ThTi2O6 (C2/c, No. 15) / HSE06 / conventional cell volume: 434.5 Å³ / number of formula units Z: 4 / volume per atom: 12.07 Å³
Sc2ZrCu3 (P4/mmm) / MACE-MPA-0 (machine-learned potential) / conventional cell volume: 104.3 Å³ / number of atoms in the cell: 6
Cs2AgLuCl6 (Fm-3m, No. 225) / r²SCAN+rVV10 / conventional cell volume: 1169 Å³ / number of atoms in the cell: 40
CsNbO3 (R3m, No. 160) / r²SCAN0 / conventional cell volume (hexagonal axes, Z = 3): 225.7 Å³ / volume per atom: 15.05 Å³
PtZn2Si (P6_3/mmc, No. 194) / HSE06 / conventional cell volume: 121.2 Å³ / number of formula units Z: 2 / volume per atom: 15.15 Å³
Tl2SnVBr6 (P2_1/c, No. 14) / r²SCAN+U+rVV10 / conventional cell volume: 617.4 Å³ / number of formula units Z: 2 / volume per atom: 30.87 Å³
Li4Ag4Au (I4/mmm, No. 139) / r²SCAN / conventional cell volume: 280.8 Å³ / number of atoms in the cell: 18 / volume per atom: 15.60 Å³
GaAs / PBE / conventional cell volume: 189.8 Å³ / number of formula units Z: 4
Ti3AuAl2 (P4/mmm) / HSE06 / conventional cell volume: 97.08 Å³ / number of atoms in the cell: 6 / volume per atom: 16.18 Å³
Zn2As2O7 (C2/m, No. 12) / CHGNet 0.3.0 (machine-learned potential) / conventional cell volume (Z = 2): 273.7 Å³
RbZr2Pd2As3 (P-3m1) / r²SCAN / conventional cell volume (8 atoms): 187.7 Å³
Fe13Ga3 (Amm2, No. 38) / r²SCAN / conventional cell volume: 386.7 Å³ / number of atoms in the cell: 32 / volume per atom: 12.08 Å³